DFT results

With r2SCAN+U, we obtain for Sr2Mn2O5 (Pbam) a rms displacement at 298 K (Sr, a) of 0.079 Å, a rms displacement at 298 K (Sr, b) of 0.075 Å, a rms displacement at 298 K (Sr, c) of 0.069 Å, a rms displacement at 298 K (Mn, a) of 0.059 Å, a rms displacement at 298 K (Mn, b) of 0.061 Å and a rms displacement at 298 K (Mn, c) of 0.055 Å.

With r²SCAN, we obtain for beta-V2N (#162) a rms displacement at 298 K (V, c) of 0.055 Å, a rms displacement at 298 K (V, perpendicular to c) of 0.055 Å, a rms displacement at 298 K (N, c) of 0.059 Å and a rms displacement at 298 K (N, perpendicular to c) of 0.057 Å.